When rhombohedral GdCuO2 (No. 166) is calculated with Boltzmann equation in r2SCAN+U, the wave-like tunneling fraction of the lattice thermal conductivity at 300 K from the Boltzmann transport equation with r2SCAN+U is 1.00 % and the r2SCAN+U average phonon linewidth-to-frequency ratio at 300 K is 2.2 %.

When orthorhombic MnFeSiO4 (No. 62) is calculated with Boltzmann equation in r2SCAN+U, the wave-like tunneling fraction of the lattice thermal conductivity at 300 K from the Boltzmann transport equation with r2SCAN+U is 13.68 % and the r2SCAN+U average phonon linewidth-to-frequency ratio at 300 K is 3.2 %.

When Co(IO3)2 (P21) is calculated with Boltzmann equation in r2SCAN+U, the wave-like tunneling fraction of the lattice thermal conductivity at 300 K from the Boltzmann transport equation with r2SCAN+U is 11.85 % and the r2SCAN+U average phonon linewidth-to-frequency ratio at 300 K is 2.6 %.